Calculations on the (001) surface of FeCo3Ge [Cmcm] (5.9 Å film) with MS-B86bl yield a N(E) within ~0.2 eV of E_F of 0.561 states/eV per atom, a near-E_F spin polarization of -29.62 % and a maximum spin magnetic moment on a single atom of 3.043 μB. Calculations on NaNi2AtO6 [R3] with hybrid DFT (HSE06) yield a calculated smallest direct band-gap energy E_g,dir of 1.71 eV and a calculated band gap with SOC of 1.60 eV. Calculations on Na2MoReO6 [P21/c] with r2SCAN+U yield a hull distance of 4 meV atom⁻¹, a D_calc of 6.17 g/cm3 and a formation enthalpy with spin-orbit coupling of -2.034 eV atom⁻¹. With hybrid DFT (HSE06), we obtain for an Y interstitial (Yᵢ) in M'-YTaO₄ a charge-state transition level (3+/2+) referenced to the VBM of 3.75 eV and a charge-state transition level (3+/2+) under the CBM of 1.92 eV. With strained cells' stresses (r2SCAN), we obtain for ordered Sn₀.₅Ge₀.₅Te [R3m, rhombohedral] (temperature: 600, bands: hse06, carriers: electrons, doping: 19) a longitudinal modulus used as AMSET input of 57 GPa. With r2SCAN+U shifted to the HSE06 gap, we obtain for Sr₂CrUO₆ [P2₁/c, monoclinic] a photon energy at which the direct absorption coefficient reaches 1 μm⁻¹ of 4.48 eV, a calculated absorption threshold measured from the band-gap energy of 0.65 eV, a photon energy at which the direct absorption coefficient reaches 10 μm⁻¹ of 4.75 eV, a direct-transition absorption coefficient α(589 nm) of 0.00 per μm and an ideal solar cell efficiency η (thickness L = 0.5 μm, direct absorption) of 0.0 %. With DFT (r2SCAN), we obtain for CaZn2AlSi [I-4m2] a silicon electric field gradient (V_zz) of -2.04 ×10²¹ V/m² and an EFG asymmetry parameter η at the Si site of 0.00. Calculations on a neutral O vacancy in Ba2CoSi2O7 [P-421m] (site 8f at 0.08 0.2 0.82, O-rich) with r2SCAN+U yield a change in total magnetization of 0.0 μB. With hybrid DFT (HSE06), we obtain for a neutral B interstitial in CaMg8Rh4 [C2/m] (26-atom cell) a N(E) within ~0.4 eV of E_F of 0.327 states/eV per atom. With r2SCAN+rVV10 with HSE06 band edges, we obtain for trigonal La₂O₃(01-11) contacted by MoC(10-10), fit 3 (remark: this method failed a lab check: a barrier's change between two metals on one substrate) an electron Schottky barrier of 2.88 eV and a hole Schottky barrier of 2.39 eV. Calculations on Mg₂OSe [Pmmn, orthorhombic] with DFT (r2SCAN) yield a D_calc of 3.95 g/cm3, an energy relative to the most stable decomposition products of 71 meV atom⁻¹ and an atomization energy per atom of 4.35 eV atom⁻¹. Calculations on free holes in Ba₃Sr₃As₄P₂ [P-62m, hexagonal] with HSE06 with spin–orbit coupling yield a Seebeck coefficient at 600 K and a carrier concentration of 1e+18 cm⁻³ of 556 uV/K, a Seebeck coefficient at 600 K and a carrier concentration of 1e+19 cm⁻³ of 361 uV/K, a Seebeck coefficient at 600 K and a carrier concentration of 1e+20 cm⁻³ of 185 uV/K and a Seebeck coefficient at 600 K and a carrier concentration of 1e+21 cm⁻³ of 66 uV/K. With MACE-MPA-0 (machine-learned potential), we obtain for La₂Zn₂I [P-6m2, hexagonal] a C44 of 23.78 GPa, a VRH Poisson's ratio of 0.282, a polycrystalline longitudinal elastic wave velocity v_l of 3.370 km s⁻¹, a v_t (polycrystal) of 1.856 km s⁻¹ and a Debye temperature derived from elastic moduli of 200.3 K. Calculations on Zn(HSeO₃)₂·2H₂O [P2₁/c, monoclinic] with r2SCAN+rVV10 and r2SCAN yield an electron Fröhlich parameter α_e of 4.46, an electron polaron stabilization energy of 302 meV and an averaged LO-phonon energy E_LO of 64 meV. Calculations on Zn₂InTaO₆ [R3, rhombohedral] with DD-r2SCANH with spin-orbit coupling yield a calculated band gap of 5.51 eV. With DFT (r2SCAN), we obtain for Ta₁₄NbRh [Cmmm, orthorhombic] a N(E_F) with SOC of 1.04 per eV per atom and a cohesion energy calculated with SO coupling of 7.39 eV atom⁻¹.